First-principles data

| crystal | space group | method | ρλ product along the least favorable axis [×10⁻¹⁶ Ω m²] |
|---|---|---|---|
| AlZn₂Zr₃ | P4/mmm, #123 | r²SCAN | 29.4 |